compound; space group; method; energy relative to the composition-weighted average of Ga3AlP4 and Ga3AlN4 in their Pm forms [meV per atom]
AlGa3PN3; Pm, no. 6; DFT (r2SCAN); 193.2